Within LDA, half-Heusler HfPtGe (F-43m) is found to have a lowest optical phonon at the zone centre (negative if imaginary) of 176.3 cm⁻¹, a mean electronic relative permittivity of 16.67, a long-wavelength refractive index (mean over directions) of 4.083 and a birefringence (extraordinary less ordinary index) of 0.000.
tetragonal KCo2Sb2 (No. 139) was studied in r2SCAN+rVV10, where its largest atomic moment equals 1.58 μB, its magnetisation equals 0.00 T, its size of the spin polarisation at Fermi level equals 0.0 % and its lead of parallel spins over the best other order equals -50 meV per magnetic atom.
orthorhombic CsTlSrTe3 (No. 63) was studied in PBE, where its formation energy equals -0.93 eV per atom.
Within r2SCAN, rhombohedral Hf3Mo2C4 (No. 166) is found to have a magnetic moment of 0.00 μB per atom.
WTa2 (P-3m1) was studied in LDA, where its volume equals 16.5 Å³ per atom.
Within PBE+D3(BJ), a sheet of SnCuO2 (P4mm) (3 layers) (remark: doubtful) is found to have a cleavage energy of 0.43 J/m².
Within r2SCAN, tetragonal Pt2CuGa4 (No. 123) is found to have a formation energy of -0.46 eV per atom.
Within PBEsol, alpha-Ta2C (+1% uniaxial strain along [0001]) is found to have a density of states within about 0.2 eV of the Fermi level of 0.231 states/eV per atom, a resistivity times mean free path, ρλ (mean over directions) of 25.44 10⁻¹⁶ Ω m², a resistivity times mean free path, ρλ (in the basal plane) of 26.91 10⁻¹⁶ Ω m², a resistivity times mean free path, ρλ (along c) of 22.92 10⁻¹⁶ Ω m², an energy relative to the unstrained cell of 1.994 meV/atom and a uniaxial stress, positive in tension of 4.419 GPa.